DFT results

In4BSb5 in R3m | vdW-DF | unit cell volume (hexagonal axes) 1058 Å³ | number of atoms in the cell 30
Si6H18F2N2Pd in C2/m | rVV10 | unit cell volume 671.2 Å³ | number of formula units Z 2